First-principles data

crystal & space group & theory & remark & result \\
\hline
monoclinic NbVO$_{4}$ & P2$_{1}$ & r²SCAN & another spin order may be lower & magnetic moment per formula unit 2.00 μB \\
monoclinic WCr$_{7}$Ba$_{24}$O$_{48}$ & Cm & r²SCAN & - & total magnetic moment per formula unit 0.00 μB \\
rhombohedral Cu$_{3}$YO$_{3}$ & R$\bar{3}$c & r²SCAN & - & magnetic moment per formula unit 0.00 μB \\
tetragonal Am$_{2}$AsP & P4/mmm & GGA-PBEsol & another spin order may be lower & net magnetic moment 12.0 μB/formula unit \\